First-principles data

1. MgVO2 [P2/m]: r2SCAN max. atomic moment 2.10 Bohr magnetons, magnetization 0.00 T, lowest energy among non-FM spin configurations, referenced to FM -370 meV per magnetic atom